Calculated properties

With DFT-r2SCAN, we obtain for TiZnZr4 [P4/mmm] a magnetic moment of 0.00 μB per formula unit.